At the r2SCAN level, ZnIrHf (space group Cmcm) shows a unit cell volume of 200.6 Å³ and a number of atoms in the cell of 12. At the r2SCAN level, CoV12Si3 (space group Pmmm) shows a volume of the conventional unit cell of 202.2 Å³, a number of atoms in the cell of 16 and a volume per atom of 12.64 Å³. At the r2SCAN level, CoCu3S4 (space group P-43m) shows a volume of the conventional unit cell (8 atoms) of 147.0 Å³. At the r2SCAN level, ErTaO4 (space group C2/c) shows a unit cell volume of 287.0 Å³ and a number of formula units Z of 4. According to r2SCAN, AlHf2C MAX phase has a cell volume of 132.3 Å³, a number of formula units Z of 2 and a volume per atom of 16.54 Å³. According to PET-OMat-S (machine-learned potential), BiGaCu6 (space group P-6m2) has a volume of the conventional unit cell (Z = 1) of 115.7 Å³ and a volume per atom of 14.46 Å³. According to MEAM (force field), Pd3Co5 (space group Pm) has a volume of the conventional unit cell (Z = 1) of 100.8 Å³. At the PET-OMat-S (machine-learned potential) level, GaCoMg (space group P4/nmm) shows a cell volume V (Z = 2) of 95.79 Å³. According to r2SCAN+rVV10, MgLu2Te4 (space group Fd-3m) has a unit-cell volume of 1867 Å³, a number of atoms in the cell of 56 and a volume per atom of 33.34 Å³. According to r2SCAN, BiCoZr3 (space group P21/m) has a unit cell volume of 212.4 Å³, a number of atoms in the cell of 10 and a volume per atom of 21.24 Å³. At the rev-vdW-DF2 level, WSSe (space group Pnnm) shows a volume of the conventional unit cell (12 atoms) of 231.9 Å³ and a volume per atom of 19.33 Å³. According to MACE-MPA-0 (machine-learned potential), anti-CdI2-type Ti2O (space group P-3m1) has a cell volume V (3 atoms) of 36.46 Å³ and a volume per atom of 12.15 Å³. According to PBEsol, Nb5Te2S2 (space group C2/m) has a unit-cell volume (Z = 2) of 333.5 Å³. According to r2SCAN, B2 CoFe (space group Pm-3m) has a cell volume of 22.87 Å³, a number of formula units Z of 1 and a volume per atom of 11.43 Å³. According to HSE06, LuSeH (space group P-6m2) has a unit cell volume of 47.03 Å³ and a number of formula units Z of 1. At the PBEsol level, Hf2GeSiO8 (space group Cmmm) shows a unit cell volume of 252.0 Å³, a number of formula units Z of 2 and a volume per atom of 10.50 Å³. At the r2SCAN level, ThCN (space group C2/m) shows a cell volume of 203.5 Å³, a number of formula units Z of 4 and a volume per atom of 16.96 Å³. At the r2SCAN level, MoCu8Ag16P7Se32 (space group P1) shows a cell volume V of 1470 Å³ and a number of formula units Z of 1. At the r2SCAN+rVV10 level, B1 MgSe shows a cell volume V of 161.7 Å³, a number of formula units Z of 4 and a volume per atom of 20.21 Å³. According to MACE-MPA-0 (machine-learned potential), Y2O3 (space group R-3c) has a cell volume V (hexagonal axes) of 448.4 Å³ and a number of formula units Z of 6. According to WC, FeVSb (space group F-43m) has a unit-cell volume (Z = 4) of 188.2 Å³ and a volume per atom of 15.69 Å³. According to r2SCAN+rVV10, VNa2F5 (space group P21/c) has a unit cell volume of 397.4 Å³ and a number of atoms in the cell of 32. According to r2SCAN, Y2Ni3PdGa4 (space group P-4m2) has a unit-cell volume of 164.6 Å³, a number of formula units Z of 1 and a volume per atom of 16.46 Å³. According to EAM (force field), TaNi5 (space group Cmmm) has a volume of the unit cell of 138.8 Å³ and a number of atoms in the cell of 12. At the PBEsol level, In2MnSnTe4 (space group I-42m) shows a unit cell volume of 465.8 Å³ and a number of atoms in the cell of 16. At the rev-vdW-DF2 level, SnPt2Si (space group Pmn21) shows a unit cell volume of 143.1 Å³ and a number of formula units Z of 2. At the r2SCAN+rVV10 level, Hg4Se3S (space group Pmn21) shows a volume of the conventional unit cell of 449.9 Å³ and a number of atoms in the cell of 16. At the r2SCAN-L level, Cu3Ir2Pt (space group P-6m2) shows a conventional cell volume of 82.03 Å³ and a number of atoms in the cell of 6. At the HSE06+D3 level, skutterudite Ru4EuSb12 shows a cell volume V (34 atoms) of 765.0 Å³. According to PET-OMAD-S (machine-learned potential), Mg2CdZn2O5 (space group R3m) has a volume of the unit cell (hexagonal axes) of 379.0 Å³ and a number of formula units Z of 3. At the r2SCAN level, Ce6Ru2Hg (space group C2/m) shows a unit cell volume of 446.6 Å³, a number of formula units Z of 2 and a volume per atom of 24.81 Å³. According to PBEsol, Sc4SSe5 (space group C2/m) has a volume of the unit cell of 455.2 Å³ and a number of atoms in the cell of 20.